Calculated properties

r2SCAN with HSE06 band edges gives sulfur on the oxygen site (S(O)) in monoclinic ZrO2 (space group P21/c) (site 4e at 0.43 0.17 0.66, in the growth that favours it most) (remark: further charges may be stable) a formation energy with Fermi level at valence band top (charge -2) of 12.41 eV. r2SCAN with HSE06 band edges predicts that F on O's site in Ga3AlO6 (space group P-1) (site 2i at 0.23 0.33 0.39, in the growth that favours it most) (remark: further charges may be stable) has a formation energy with Fermi level at valence band top (charge +1) of -2.65 eV and a formation energy with Fermi level at valence band top (charge -1) of 6.89 eV. r2SCAN+rVV10 with HSE06 band edges predicts that fluorine on the sulfur site (F(S)) in Ga2TeS4 (space group I4/m) (in the growth that favours it most) (remark: further charges may be stable) has a formation energy with Fermi level at valence band top (charge +1) of 0.44 eV, a formation energy with Fermi level at valence band top (charge 0) of 1.95 eV and a formation energy with Fermi level at valence band top (charge -1) of 3.00 eV. r2SCAN with HSE06 band edges predicts that iron on the bismuth site (Fe(Bi)) in monazite-type BiPO4 (in the growth that favours it most) has a formation energy with Fermi level at valence band top (charge -1) of 4.26 eV and a formation energy with Fermi level at valence band top (charge -2) of 9.35 eV. r2SCAN+rVV10 with HSE06 band edges gives silicon on the aluminum site (Si(Al)) in Ba2CaAl2As4 (space group C2/m) (in the growth that favours it most) a formation energy with Fermi level at valence band top (charge +1) of 0.34 eV, a formation energy with Fermi level at valence band top (charge 0) of 1.16 eV and a formation energy with Fermi level at valence band top (charge -1) of 2.56 eV. r2SCAN with HSE06 band edges gives a hydrogen interstitial (H(i)) in cassiterite (SnO2) (in the growth that favours it most) a formation energy with Fermi level at valence band top (charge +1) of -1.88 eV and a formation energy with Fermi level at valence band top (charge 0) of 0.94 eV. r2SCAN+rVV10 with HSE06 band edges predicts that lithium on the sodium site (Li(Na)) in antifluorite Na2Se (space group Fm-3m) (in the growth that favours it most) has a formation energy with Fermi level at valence band top (charge 0) of 0.31 eV. r2SCAN with HSE06 band edges gives a native indium interstitial (In(i)) in ScInO3 (space group R-3) (in the growth that favours it most) (remark: further charges may be stable) a formation energy with Fermi level at valence band top (charge +3) of -5.74 eV and a formation energy with Fermi level at valence band top (charge +1) of 2.38 eV. r2SCAN with HSE06 band edges predicts that manganese on the silicon site (Mn(Si)) in 3C-SiC (space group F-43m) (in the growth that favours it most) has a formation energy with Fermi level at valence band top (charge 0) of 2.52 eV, a formation energy with Fermi level at valence band top (charge -1) of 4.53 eV and a formation energy with Fermi level at valence band top (charge -2) of 7.02 eV. r2SCAN with HSE06 band edges predicts that a tellurium vacancy defect (v(Te)) in Te2O5 (space group P21) (site 2a at 0.14 0 0.38, in equilibrium with the phases into which the crystal would decompose) (remark: further charges may be stable) has a formation energy with Fermi level at valence band top (charge +2) of 1.94 eV, a formation energy with Fermi level at valence band top (charge +1) of 3.43 eV, a formation energy with Fermi level at valence band top (charge 0) of 5.15 eV, a formation energy with Fermi level at valence band top (charge -1) of 7.39 eV and a formation energy with Fermi level at valence band top (charge -2) of 9.31 eV. r2SCAN+rVV10 with HSE06 band edges predicts that antisite aluminum on the gallium sublattice (Al(Ga)) in Sr2GaAlSe5 (space group Cmc21) (in the growth that favours it most) has a formation energy with Fermi level at valence band top (charge +2) of 0.74 eV, a formation energy with Fermi level at valence band top (charge +1) of -0.10 eV and a formation energy with Fermi level at valence band top (charge 0) of 0.02 eV. r2SCAN with HSE06 band edges predicts that an aluminum vacancy defect (v(Al)) in ordered Ga0.25Al0.75As (space group P-43m) (in the growth that favours it most) (remark: further charges may be stable) has a formation energy with Fermi level at valence band top (charge -3) of 6.21 eV. r2SCAN with HSE06 band edges predicts that a native oxygen interstitial (O(i)) in gamma-Ca2SiO4 (space group Pnma) (in the growth that favours it most) has a formation energy with Fermi level at valence band top (charge +1) of 1.33 eV, a formation energy with Fermi level at valence band top (charge 0) of 2.30 eV, a formation energy with Fermi level at valence band top (charge -1) of 4.90 eV and a formation energy with Fermi level at valence band top (charge -2) of 8.26 eV. r2SCAN+rVV10 with HSE06 band edges predicts that antisite magnesium on the cadmium sublattice (Mg(Cd)) in Mg2CdSeS2 (space group Cmc21) (in the growth that favours it most) (remark: Its formation energy is below zero at every Fermi level, so either the crystal takes up this defect in bulk, or a competing phase that would limit it isn't listed) has a formation energy with Fermi level at valence band top (charge 0) of -0.12 eV. r2SCAN with HSE06 band edges predicts that lithium on the strontium site (Li(Sr)) in BaSr2O3 (space group P-3m1) (in the growth that favours it most) (remark: further charges may be stable) has a formation energy with Fermi level at valence band top (charge +1) of 1.48 eV, a formation energy with Fermi level at valence band top (charge 0) of 1.85 eV and a formation energy with Fermi level at valence band top (charge -1) of 2.85 eV. r2SCAN+rVV10 with HSE06 band edges gives a selenium vacancy defect (v(Se)) in ordered Cd0.75Zn0.25Se (space group P-43m) (in the growth that favours it most) a formation energy with Fermi level at valence band top (charge +2) of -0.33 eV, a formation energy with Fermi level at valence band top (charge +1) of 1.05 eV, a formation energy with Fermi level at valence band top (charge 0) of 1.33 eV, a formation energy with Fermi level at valence band top (charge -1) of 3.66 eV and a formation energy with Fermi level at valence band top (charge -2) of 5.72 eV. r2SCAN with HSE06 band edges gives nitrogen on the arsenic site (N(As)) in Hf2RhIrAs2 (space group Pm) (site 1b at 0.12 0.5 0.88, in the growth that favours it most) a formation energy with Fermi level at valence band top (charge 0) of 5.97 eV, a formation energy with Fermi level at valence band top (charge -1) of 6.18 eV and a formation energy with Fermi level at valence band top (charge -2) of 6.92 eV. r2SCAN with HSE06 band edges predicts that chlorine on the oxygen site (Cl(O)) in Mg2ZnO3 (space group Cmc21) (site 4a at 0 0.33 0.89, in the growth that favours it most) has a formation energy with Fermi level at valence band top (charge +1) of -1.76 eV and a formation energy with Fermi level at valence band top (charge 0) of 2.42 eV. r2SCAN with HSE06 band edges predicts that Cl on O's site in Bi7Ta3O18 (space group P1) (site 1a at 0.12 0.51 0.43, in the growth that favours it most) has a formation energy with Fermi level at valence band top (charge +1) of -0.01 eV, a formation energy with Fermi level at valence band top (charge 0) of 3.01 eV and a formation energy with Fermi level at valence band top (charge -1) of 6.15 eV. r2SCAN with HSE06 band edges gives Al on Si's site in CaAl2SiO6 (space group Cc) (in the growth that favours it most) (remark: further charges may be stable) a formation energy with Fermi level at valence band top (charge +1) of 1.28 eV, a formation energy with Fermi level at valence band top (charge 0) of 0.31 eV and a formation energy with Fermi level at valence band top (charge -1) of 2.00 eV. r2SCAN with HSE06 band edges predicts that C on N's site in Zr3O3N2 (space group Cmcm) (in the growth that favours it most) (remark: further charges may be stable) has a formation energy with Fermi level at valence band top (charge +1) of 2.62 eV, a formation energy with Fermi level at valence band top (charge 0) of 3.66 eV and a formation energy with Fermi level at valence band top (charge -1) of 5.04 eV. r2SCAN with HSE06 band edges gives Mg on Li's site in Li2Ti6O13 (space group C2/m) (in the growth that favours it most) (remark: further charges may be stable) a formation energy with Fermi level at valence band top (charge +1) of -3.07 eV. r2SCAN+rVV10 with HSE06 band edges gives a lithium interstitial (Li(i)) in orthorhombic V2O5 (space group Pmmn) (in the growth that favours it most) (remark: further charges may be stable) a formation energy with Fermi level at valence band top (charge +1) of -2.21 eV and a formation energy with Fermi level at valence band top (charge 0) of 0.64 eV. r2SCAN with HSE06 band edges predicts that a copper vacancy defect (v(Cu)) in stannite-type CuZn2InSe4 (in the growth that favours it most) has a formation energy with Fermi level at valence band top (charge 0) of 0.78 eV and a formation energy with Fermi level at valence band top (charge -1) of 0.84 eV.